compound & symmetry & system & method & remark & result & experimental value \\
\hline
calcium & No. 166 & - & DFT-r2SCAN & - & calculated density 1.54 g/cm³ & Ca (fc cubic, Fm-3m): density 1.55 g/cm³ (293 K) \\
Al$_{2}$O$_{3}$ covered by Bi$_{3}$Co & - & - & r²SCAN with HSE06 band edges & a learned potential made the glass; doubtful & Schottky barrier to the valence band 4.059 eV & - \\
FrCuO$_{2}$(100) surface & No. 63 & 13.7 Å film & DFT-HSE06 & - & surface electron affinity (EA) 1.98 eV & - \\
ZrNiBi & No. 63 & - & r²SCAN+rVV10 & - & shear modulus of elasticity 19.4 GPa; E-modulus 52.0 GPa; Poisson's ratio (μ) 0.34; calculated density 9.08 g/cm³; inverse volume compressibility 47.9 GPa; elastic anisotropy (universal index) 7.0 & - \\
KTcF$_{6}$ & No. 225 & - & DFT-r2SCAN & - & nearest-neighbour Tc–F distance 1.88 Å; nearest-neighbour K–F distance 2.64 Å & - \\
MgGa$_{4}$O$_{7}$ & No. 15 & missing oxygen atom, site 4e at 0 0.45 0.25, in the growth that favours it most & r²SCAN with HSE06 band edges & further charges may be stable & defect formation energy of the +2 charge state for E$_{F}$ at the valence band edge -4.41 eV; defect formation energy of the +1 charge state for E$_{F}$ at the valence band edge -0.81 eV; defect formation energy of the 0 charge state for E$_{F}$ at the valence band edge 1.29 eV & - \\
ZnTa2O6 & Pbcn & Mn on Zn's site & r²SCAN with HSE06 band edges & - & E(2+/3+) - E$_{VBM}$ 0.63 eV; E$_{CBM}$ - E(2+/3+) 4.02 eV; E(+/2+) - E$_{VBM}$ 2.18 eV; E$_{CBM}$ - E(+/2+) 2.47 eV; E(0/+) - E$_{VBM}$ 2.53 eV; E$_{CBM}$ - E(0/+) 2.12 eV & - \\
YCo$_{2}$B$_{2}$(001) surface & No. 139 & B-terminated, with 2 Co beneath & DFT-r2SCAN & - & work function 5.46 eV & - \\
Ti$_{2}$Be$_{3}$Si & No. 166 & - & DFT-r2SCAN & - & calculated density 3.62 g/cm³; decomposition energy (negative if stable) 19 meV per atom; cohesion energy 4.69 eV per atom; density of states at the Fermi energy 0.34 per eV per atom & - \\
AgCuHgGeS4 & I-4 & Tm on Hg's site, in the growth that favours it most & r²SCAN with HSE06 band edges & - & defect formation energy of the +1 charge state for E$_{F}$ at the valence band edge 0.28 eV; defect formation energy of the 0 charge state for E$_{F}$ at the valence band edge 1.31 eV & - \\
La$_{3}$Ni$_{2}$Zn$_{2}$Si$_{4}$ & No. 71 & - & DFT-r2SCAN & - & EFG tensor eigenvalue V$_{zz}$ for Zn 4.41 ×10²¹ V/m²; electric field gradient asymmetry η at the zinc nucleus 0.13; absolute value of the nuclear quadrupole coupling constant of zinc 13.0 MHz; highest zero-field quadrupole resonance frequency of the Zn nuclei 3.89 MHz & - \\
beta-MoO3 & P21/c & - & DFT-r2SCAN & - & pressure dependence ∂ν$_{i}$/∂P of the highest-frequency vibration -2.2 cm-1/GPa; mode Grüneisen parameter γ(ω$_{max}$) -0.05; modulus of volume elasticity 25 GPa & - \\